Computed values

formula, symmetry, functional, bulk modulus [GPa]
Ni4Mn2TaZrSb4, "I-4, tetragonal", r2SCAN meta-GGA, 126
HfSnO4, Cmmm, r2SCAN+U, 216
Mg2CaH6, "P4/mmm, tetragonal", DFT (PBEsol), 45
Au4Sr3Si2, "C2/m, monoclinic", r2SCAN meta-GGA, 63
SnSb3, R-3m, r2SCAN+rVV10, 34
In2GaCrO6, R3, r2SCAN+U, 193
C9H4Cl6O4, "P2_1, monoclinic", r2SCAN+rVV10, 12
Ca6Ge2ON, "Fm-3m, cubic", r2SCAN meta-GGA, 63
Zn4Au8Y, "I4/mmm, tetragonal", r2SCAN meta-GGA, 115
BiMg9In15Sn7N32, Cm, r2SCAN meta-GGA, 134
NbAl10, Fd-3m, r2SCAN meta-GGA, 93
WSr3N3, "P6_3/m, hexagonal", r2SCAN meta-GGA, 61